First-principles data

| formula | symmetry | system | functional | result |
|---|---|---|---|---|
| scheelite-type CaWO4 | - | N_O defect | r2SCAN with HSE06 band edges | ε(0/-) − Ev 2.28 eV; Ec − ε(0/-) 3.40 eV |
| IrBO3 | P6322 | - | HSE06 hybrid DFT | magnetization M 0.00 μB per atom |